{"formula": "ZnMn3Te4", "sg": "I-42m", "xc": "r²SCAN+rVV10", "ρ [g/cc]": 5.09, "signed distance to the hull of all other phases (positive above) [meV per atom]": 29, "E_coh per atom [eV atom⁻¹]": 3.29}
{"formula": "HfNi2Al5", "sg": "I4/mmm", "xc": "DFT-r2SCAN", "ρ [g/cc]": 6.26, "signed distance to the hull of all other phases (positive above) [meV per atom]": 13, "E_coh per atom [eV atom⁻¹]": 4.78, "total density of states (TDOS) at E_F [per eV per atom]": 0.28}
{"formula": "TiGeMoS4", "sg": "P-1", "xc": "r²SCAN+rVV10", "ρ [g/cc]": 4.34, "signed distance to the hull of all other phases (positive above) [meV per atom]": 87, "E_coh per atom [eV atom⁻¹]": 4.89}
{"formula": "Sm2InTe", "sg": "P4/mmm", "xc": "DFT-r2SCAN", "ρ [g/cc]": 7.89, "signed distance to the hull of all other phases (positive above) [meV per atom]": 216, "total density of states (TDOS) at E_F [per eV per atom]": 0.66}
{"formula": "RbNaCoMnSe3", "sg": "Cmc21", "xc": "DFT-r2SCAN", "ρ [g/cc]": 4.00, "signed distance to the hull of all other phases (positive above) [meV per atom]": 222, "E_coh per atom [eV atom⁻¹]": 3.26, "total density of states (TDOS) at E_F [per eV per atom]": 0.36}
{"formula": "CaZn(CO3)2", "sg": "R-3", "xc": "DFT-r2SCAN", "ρ [g/cc]": 3.50, "signed distance to the hull of all other phases (positive above) [meV per atom]": 0, "E_coh per atom [eV atom⁻¹]": 5.56, "experiment": "density = 3.45 g/cm³ (minrecordite, given as specific gravity)"}
{"formula": "Ba24Bi15O60(NO4)", "sg": "R3m", "xc": "DFT-r2SCAN", "ρ [g/cc]": 6.54, "signed distance to the hull of all other phases (positive above) [meV per atom]": 111, "E_coh per atom [eV atom⁻¹]": 4.48}
{"formula": "amorphous Ga61Si24In8Zn7 oxide", "xc": "r²SCAN+rVV10", "remark": "a learned potential made the glass", "mass density [g/cc]": 4.495, "modulus of elasticity in tension [GPa]": 94.295, "cation coordination number (mean)": 4.469, "average bond length [Å]": 1.866, "ΔE_form [eV atom⁻¹]": -2.210}